Formula & Space group & Functional & Direct contribution to the absorption coefficient at 589 nm [per μm] & Maximum theoretical PV efficiency for a 0.5-micrometer-thick absorber (direct absorption only) [%] \\
\hline
LiTiPdGa & F-43m & r²SCAN shifted to the HSE06 gap & 95 & 17.7 \\